Computed values

Ba2Mn2OSe2F2 (No. 139) by PBEsol => cell volume V (Z = 2) 346.4 Å³
NbMoSi4 (No. 65) by PET-MAD-S 1.6 (machine-learned potential) => unit cell volume 166.4 Å³, number of formula units Z 2